DFT results

| Crystal | Symmetry | Theory | Result |
|---|---|---|---|
| K2TiSb2S6 | C2/m | r2SCAN+rVV10 shifted to the HSE06 gap | calculated onset above band gap 0.07 eV; onset of direct absorption at 10 per μm 1.26 eV; direct absorption at 589 nm 26 per μm; efficiency of an ideal solar cell 0.5 μm thick by direct absorption 30.7 % |
| monoclinic CsBaNbSe4 | #11 | r2SCAN+rVV10 shifted to the HSE06 gap | calculated onset above band gap 0.18 eV; onset of direct absorption at 10 per μm 2.99 eV; direct absorption at 589 nm 0.00 per μm; efficiency of an ideal solar cell 0.5 μm thick by direct absorption 8.0 % |
| rhombohedral scandium(III) selenide | #166 | r2SCAN+rVV10 shifted to the HSE06 gap | calculated onset above band gap 0.75 eV; onset of direct absorption at 10 per μm 2.92 eV; direct absorption at 589 nm 0.00 per μm; efficiency of an ideal solar cell 0.5 μm thick by direct absorption 5.5 % |
| rhombohedral K3PaPu3Se8 | #166 | r2SCAN+rVV10 shifted to the HSE06 gap | calculated onset above band gap 0.00 eV; onset of direct absorption at 10 per μm 2.08 eV; direct absorption at 589 nm 13 per μm; efficiency of an ideal solar cell 0.5 μm thick by direct absorption 21.0 % |
| Sr2NAt | R-3m | r2SCAN shifted to the HSE06 gap + spin-orbit coupling | calculated onset above band gap 0.49 eV; onset of direct absorption at 10 per μm 3.16 eV; direct absorption at 589 nm 0.42 per μm; efficiency of an ideal solar cell 0.5 μm thick by direct absorption 14.4 % |
| C18H10Cl2N2O2 | P-1 | r2SCAN+rVV10 shifted to the HSE06 gap | calculated onset above band gap 0.05 eV; onset of direct absorption at 10 per μm 1.96 eV; efficiency of an ideal solar cell 0.5 μm thick by direct absorption 19.1 % |
| rhombohedral Ba2RhTeO6 | #166 | r2SCAN shifted to the HSE06 gap | calculated onset above band gap 0.30 eV; onset of direct absorption at 10 per μm 1.79 eV; direct absorption at 589 nm 16 per μm; efficiency of an ideal solar cell 0.5 μm thick by direct absorption 22.0 % |
| NbVO4 | Cmm2 | r2SCAN+U shifted to the HSE06 gap | calculated onset above band gap 0.76 eV; onset of direct absorption at 10 per μm 2.75 eV; direct absorption at 589 nm 0.00 per μm; efficiency of an ideal solar cell 0.5 μm thick by direct absorption 6.3 % |
| orthorhombic KGdFeO3 | #63 | r2SCAN+U shifted to the HSE06 gap | calculated onset above band gap 0.85 eV; onset of direct absorption at 10 per μm 4.52 eV; direct absorption at 589 nm 0.00 per μm; efficiency of an ideal solar cell 0.5 μm thick by direct absorption 3.2 % |
| orthorhombic LiCa2InGe2 | #62 | r2SCAN shifted to the HSE06 gap | calculated onset above band gap 0.43 eV; onset of direct absorption at 10 per μm 1.46 eV; direct absorption at 589 nm 48 per μm; efficiency of an ideal solar cell 0.5 μm thick by direct absorption 4.7 % |
| monoclinic BiAlTe3 | #11 | r2SCAN+rVV10 shifted to the HSE06 gap | calculated onset above band gap 0.65 eV; onset of direct absorption at 10 per μm 1.87 eV; direct absorption at 589 nm 21 per μm; efficiency of an ideal solar cell 0.5 μm thick by direct absorption 12.1 % |
| trigonal gadolinium trihydride | #165 | r2SCAN shifted to the HSE06 gap | calculated onset above band gap 1.64 eV; onset of direct absorption at 10 per μm 2.66 eV; direct absorption at 589 nm 0.60 per μm; efficiency of an ideal solar cell 0.5 μm thick by direct absorption 3.4 % |
| rhombohedral Sr2ZnRhO6 | #148 | r2SCAN shifted to the HSE06 gap | calculated onset above band gap 0.15 eV; onset of direct absorption at 10 per μm 1.53 eV; direct absorption at 589 nm 41 per μm; efficiency of an ideal solar cell 0.5 μm thick by direct absorption 29.3 % |
| tetragonal NaGaTe2 | #140 | r2SCAN+rVV10 shifted to the HSE06 gap | calculated onset above band gap 1.32 eV; onset of direct absorption at 10 per μm 2.46 eV; direct absorption at 589 nm 0.27 per μm; efficiency of an ideal solar cell 0.5 μm thick by direct absorption 6.2 % |
| TlNbOBr4 | C2 | r2SCAN+rVV10 shifted to the HSE06 gap | calculated onset above band gap 0.34 eV; onset of direct absorption at 10 per μm 2.53 eV; direct absorption at 589 nm 0.49 per μm; efficiency of an ideal solar cell 0.5 μm thick by direct absorption 16.1 % |
| orthorhombic Rb3NbTe2Se2 | #42 | r2SCAN+rVV10 shifted to the HSE06 gap | calculated onset above band gap 0.03 eV; onset of direct absorption at 10 per μm 2.56 eV; direct absorption at 589 nm 0.00 per μm; efficiency of an ideal solar cell 0.5 μm thick by direct absorption 19.1 % |
| monoclinic V2O2F3 | #9 | r2SCAN+U shifted to the HSE06 gap | calculated onset above band gap 0.01 eV; onset of direct absorption at 10 per μm 2.25 eV; direct absorption at 589 nm 0.00 per μm; efficiency of an ideal solar cell 0.5 μm thick by direct absorption 20.1 % |
| orthorhombic Li5SbS4 | #71 | r2SCAN shifted to the HSE06 gap | calculated onset above band gap 0.38 eV; onset of direct absorption at 10 per μm 3.05 eV; direct absorption at 589 nm 0.00 per μm; efficiency of an ideal solar cell 0.5 μm thick by direct absorption 13.4 % |
| trigonal RbK3Na2Bi2 | #156 | r2SCAN+rVV10 shifted to the HSE06 gap | calculated onset above band gap 0.20 eV; onset of direct absorption at 10 per μm 1.83 eV; direct absorption at 589 nm 33 per μm; efficiency of an ideal solar cell 0.5 μm thick by direct absorption 9.3 % |
| orthorhombic UNp2O6 | #71 | r2SCAN shifted to the HSE06 gap | calculated onset above band gap 0.05 eV; onset of direct absorption at 10 per μm 2.02 eV; efficiency of an ideal solar cell 0.5 μm thick by direct absorption 22.1 % |
| grumiplucite (Bi2HgS4) | - | r2SCAN shifted to the HSE06 gap + spin-orbit coupling | calculated onset above band gap 0.39 eV; onset of direct absorption at 10 per μm 2.15 eV; direct absorption at 589 nm 8.7 per μm; efficiency of an ideal solar cell 0.5 μm thick by direct absorption 21.3 % |
| Li12PuN6 | R-3 | r2SCAN shifted to the HSE06 gap | calculated onset above band gap 0.03 eV; onset of direct absorption at 10 per μm 3.20 eV; direct absorption at 589 nm 0.00 per μm; efficiency of an ideal solar cell 0.5 μm thick by direct absorption 9.7 % |
| monoclinic BiScS3 | #11 | r2SCAN+rVV10 shifted to the HSE06 gap | calculated onset above band gap 0.47 eV; onset of direct absorption at 10 per μm 3.06 eV; direct absorption at 589 nm 0.097 per μm; efficiency of an ideal solar cell 0.5 μm thick by direct absorption 13.6 % |
| Na4FeO4 | P-1 | r2SCAN shifted to the HSE06 gap | calculated onset above band gap 0.02 eV; direct absorption at 589 nm 0.00 per μm; efficiency of an ideal solar cell 0.5 μm thick by direct absorption 11.3 % |